[r2SCAN with spin–orbit coupling] F5VZn (space group P21/c): orbital moments (spins along b, V) = -0.039 μB
[r2SCAN with spin–orbit coupling] Au2Fe2Pd5 (space group C2/m): orbital moments (spins along b, Au) = 0.026 μB
[r2SCAN with spin–orbit coupling] Cs2LiGdBr6 (space group Fm-3m): orbital moments (spins along a, Gd) = 0.016 μB
[r2SCAN with spin–orbit coupling] Co2ScSn (space group P63/mmc): orbital moments (spins along a, Co) = 0.057 μB, orbital moments (spins along c, Co) = 0.053 μB
[r2SCAN with spin–orbit coupling] Co2GeNi (space group P4/mmm): orbital moments (spins along c, Co) = 0.055 μB, orbital moments (spins along a, Co) = 0.053 μB
[r2SCAN with spin–orbit coupling] CuO6PtSr3 (space group C2/c): orbital moments (spins along [1 0 −0.09], Cu) = 0.020 μB, orbital moments (spins along [0.07 0 1], Cu) = 0.021 μB
[r2SCAN with spin–orbit coupling] CoCu3Y4 (space group P4/mmm): orbital moments (spins along c, Co) = 0.054 μB, orbital moments (spins along a, Co) = 0.056 μB
[r2SCAN with spin–orbit coupling] Co7Cr (space group P-6m2): orbital moments (spins along c, Cr) = -0.006 μB
[r2SCAN with spin–orbit coupling] Cr3La2MoO12Sr2 (space group C2/m): orbital moments (spins along [0.72 0 1], Mo) = -0.078 μB, orbital moments (spins along b, Mo) = -0.051 μB
[r2SCAN with spin–orbit coupling] Hf3VRu2 (space group P4/mmm): orbital moments (spins along c, V) = -0.093 μB, orbital moments (spins along c, Ru) = -0.002 μB, orbital moments (spins along a, V) = -0.099 μB, orbital moments (spins along a, Ru) = -0.001 μB
[r2SCAN with spin–orbit coupling] double perovskite Ba2LuO6Ru: orbital moments (spins along c, O) = 0.003 μB, orbital moments (spins along a, O) = 0.003 μB
[r2SCAN with spin–orbit coupling] Cr2SnGeO8 (space group C2/m): orbital moments (spins along [0.80 0 1], Cr) = -0.038 μB
[r2SCAN with spin–orbit coupling] CoCuNi3 (space group R3m): orbital moments (spins along c, Co) = 0.073 μB, orbital moments (spins along a, Co) = 0.070 μB
[r2SCAN with spin–orbit coupling] HfVGa (space group Imma): orbital moments (spins along b, V) = -0.063 μB
[r2SCAN with spin–orbit coupling] CrIr2Ni2 (space group Immm): orbital moments (spins along c, Cr) = 0.072 μB, orbital moments (spins along c, Ir) = 0.000 μB
[r2SCAN with spin–orbit coupling] ZrCoPt2 (space group P4/mmm): orbital moments (spins along c, Co) = 0.047 μB, orbital moments (spins along a, Zr) = 0.001 μB
[r2SCAN with spin–orbit coupling] F6MnMo (space group R-3): orbital moments (spins along c, Mo) = -0.061 μB, orbital moments (spins along a, Mo) = -0.129 μB
[r2SCAN with spin–orbit coupling] AsAuMnO (space group P4/nmm): orbital moments (spins along c, Au) = 0.032 μB
[r2SCAN with spin–orbit coupling] Co4TaTi5 (space group P4/mmm): orbital moments (spins along a, Ta) = 0.006 μB
[r2SCAN with spin–orbit coupling] CoH6LiTi (space group F-43m): orbital moments (spins along a, Ti) = -0.010 μB, orbital moments (spins along a, Co) = 0.016 μB
[r2SCAN with spin–orbit coupling] CrGeMnRu (space group F-43m): orbital moments (spins along a, Mn) = 0.014 μB, orbital moments (spins along a, Ru) = -0.027 μB
[r2SCAN with spin–orbit coupling] ScCo5P2 (space group Immm): orbital moments (spins along a, Sc) = -0.004 μB, orbital moments (spins along c, Sc) = -0.003 μB
[r2SCAN with spin–orbit coupling] As4La2Pd3Ti (space group P-4m2): orbital moments (spins along c, Ti) = -0.010 μB
[r2SCAN with spin–orbit coupling] Co2InMg2 (space group Immm): orbital moments (spins along b, Co) = 0.074 μB, orbital moments (spins along b, In) = -0.002 μB, orbital moments (spins along c, Co) = 0.078 μB, orbital moments (spins along c, In) = -0.001 μB